formula  space group  method  energy of formation [eV/atom]
SnTl$_2$S$_3$  C2/m, No. 12  revPBE  -0.40
Ag4S2F3  C2/c  r2SCAN  -0.82
Ag$_2$RuV  P4/nmm, No. 129  r2SCAN  -0.07
AlLa$_2$Ge$_2$  C2/c, No. 15  r2SCAN  -0.80
ZnSn$_2$PbTe$_4$  Pmm2, No. 25  LDA  -0.22
ZnNaAs  P6$_3$mc, No. 186  PBEsol  -0.34
BiErK$_2$Te$_4$  P2/m, No. 10  r²SCAN+rVV10  -1.18
InBa$_2$O$_3$F  P4/nmm, No. 129  r2SCAN  -2.81
Sc4ZrAg  P4/mmm  MACE-MPA-0 (machine-learned potential)  -0.06
BiMoO4  Pnc2  r²SCAN+U  -1.73
KAcSe$_2$O$_6$  R$\bar{3}$, No. 148  r2SCAN  -1.88
chalcopyrite AgAlSe2  I-42d  RPBE  -0.60
Na$_3$IO$_4$  Pmn2$_1$, No. 31  r2SCAN  -1.30
TiVPt2  I4/mmm  r2SCAN  -0.84
Ni$_6$Sc$_{12}$Si  Im$\bar{3}$, No. 204  r2SCAN  -0.39
TiCrP  P-62m  r2SCAN  -0.94